First-principles data

Calculations on K2LaTa5O15 [P4/mbm] with r²SCAN yield a me* of 0.93 m_0.
With r2SCAN+rVV10, we obtain for K2Ti2Se5 [C2/c, monoclinic] a me* of 1.60 m_0.